Simulation summary

formula, symmetry, case, method, result
V2Ru3Zn, P4/mmm, "(100) facet, 3 Ru termination above V2Zn", r²SCAN, workfunction 3.93 eV
CsSc(HPO4)2, P21/c, -, r²SCAN, NN H–O separation 0.97 Å; NN P–O separation 1.51 Å; NN Sc–O separation 2.06 Å; NN Cs–O separation 3.08 Å